crystal, symmetry, theory, result
LiCaIrH6, No. 216, r²SCAN shifted to the HSE06 gap, static refractive index n(0) 1.99; optical permittivity ε_opt 3.97; 589 nm refractive index 2.04; V-number 33; direct absorption edge (α = 1 μm⁻¹) 5.42 eV; theoretical blueshift of the absorption onset from the bandgap 0.65 eV
RbVI3, No. 185, r²SCAN+U+rVV10 shifted to the HSE06 gap, static refractive index n(0) 1.96; optical permittivity ε_opt 3.85; 589 nm refractive index 2.02; optical anisotropy Δn in the long-wavelength limit 0.034; birefringence at a wavelength of 589 nm 0.040; V-number 23
Sr3ScP3, No. 62, r²SCAN+rVV10 shifted to the HSE06 gap, static refractive index n(0) 2.69; optical permittivity ε_opt 7.26; 589 nm refractive index 3.34; optical anisotropy Δn in the long-wavelength limit 0.076; birefringence at a wavelength of 589 nm 0.211; direct absorption edge (α = 1 μm⁻¹) 2.11 eV
PbVWO6, No. 5, r²SCAN+U shifted to the HSE06 gap, static refractive index n(0) 2.28; optical permittivity ε_opt 5.20; 589 nm refractive index 2.40; optical anisotropy Δn in the long-wavelength limit 0.189; birefringence at a wavelength of 589 nm 0.232; direct absorption edge (α = 1 μm⁻¹) 2.58 eV
BaZnOTe, No. 156, r²SCAN+rVV10 shifted to the HSE06 gap, static refractive index n(0) 2.38; optical permittivity ε_opt 5.65; 589 nm refractive index 2.54; optical anisotropy Δn in the long-wavelength limit 0.293; birefringence at a wavelength of 589 nm 0.400; V-number 10
orthorhombic zinc tantalate, -, r²SCAN shifted to the HSE06 gap, static refractive index n(0) 2.15; optical permittivity ε_opt 4.63; 589 nm refractive index 2.20; optical anisotropy Δn in the long-wavelength limit 0.062; birefringence at a wavelength of 589 nm 0.071; V-number 31
Tl3SmHo2S6, No. 12, r²SCAN+rVV10 shifted to the HSE06 gap, static refractive index n(0) 2.59; optical permittivity ε_opt 6.73; 589 nm refractive index 2.78; optical anisotropy Δn in the long-wavelength limit 0.072; birefringence at a wavelength of 589 nm 0.090; direct absorption edge (α = 1 μm⁻¹) 3.15 eV
RbNpTeSe, No. 160, r²SCAN+rVV10 shifted to the HSE06 gap, static refractive index n(0) 2.44; optical permittivity ε_opt 5.95; 589 nm refractive index 2.84; optical anisotropy Δn in the long-wavelength limit 0.300; birefringence at a wavelength of 589 nm 0.712; direct absorption edge (α = 1 μm⁻¹) 1.86 eV
Li2SrZrCl8, No. 2, r²SCAN+rVV10 shifted to the HSE06 gap, static refractive index n(0) 1.75; optical permittivity ε_opt 3.06; 589 nm refractive index 1.78; optical anisotropy Δn in the long-wavelength limit 0.051; birefringence at a wavelength of 589 nm 0.060; V-number 29
Ra2GeF8, No. 12, r²SCAN shifted to the HSE06 gap, static refractive index n(0) 1.51; optical permittivity ε_opt 2.29; 589 nm refractive index 1.52; optical anisotropy Δn in the long-wavelength limit 0.007; birefringence at a wavelength of 589 nm 0.008; V-number 100
CePa2O7, R-3m, r²SCAN shifted to the HSE06 gap, static refractive index n(0) 2.32; optical permittivity ε_opt 5.37; 589 nm refractive index 2.42; optical anisotropy Δn in the long-wavelength limit 0.072; birefringence at a wavelength of 589 nm 0.095; V-number 15
K6NiSi2O8, No. 2, r²SCAN+U shifted to the HSE06 gap, static refractive index n(0) 1.59; optical permittivity ε_opt 2.52; 589 nm refractive index 1.60; optical anisotropy Δn in the long-wavelength limit 0.065; birefringence at a wavelength of 589 nm 0.074; V-number 47
KBiMgF6, No. 163, r²SCAN shifted to the HSE06 gap with spin–orbit coupling, static refractive index n(0) 1.52; optical permittivity ε_opt 2.32; 589 nm refractive index 1.55; optical anisotropy Δn in the long-wavelength limit 0.047; birefringence at a wavelength of 589 nm 0.048; V-number 35
Ti2Ru3As2, No. 160, r²SCAN shifted to the HSE06 gap, static refractive index n(0) 4.90; optical permittivity ε_opt 24.0; 589 nm refractive index 6.56; optical anisotropy Δn in the long-wavelength limit 0.048; birefringence at a wavelength of 589 nm 0.439; direct absorption edge (α = 1 μm⁻¹) 1.04 eV
HfVO4, No. 13, r²SCAN+U shifted to the HSE06 gap, static refractive index n(0) 2.26; optical permittivity ε_opt 5.10; 589 nm refractive index 2.32; optical anisotropy Δn in the long-wavelength limit 0.133; birefringence at a wavelength of 589 nm 0.145; V-number 25
Gd2TiMoO8, No. 82, r²SCAN shifted to the HSE06 gap, static refractive index n(0) 2.17; optical permittivity ε_opt 4.73; 589 nm refractive index 2.24; optical anisotropy Δn in the long-wavelength limit 0.091; birefringence at a wavelength of 589 nm 0.103; V-number 25